crystal, space group, theory, remark, result
In₃Al₂N₄As, No. 44, PET-OMat-S (machine-learned potential), -, volume of the conventional unit cell (Z = 2) 316.0 Å³
cesium metavanadate (CsVO₃), No. 57, HSE06, it relaxed far from the starting structure, volume of the conventional unit cell (20 atoms) 442.8 Å³